Simulation summary

We ran r²SCAN on Y5Ru4Pt in #123 and found that its cell volume (Z = 1) is 198.0 Å³.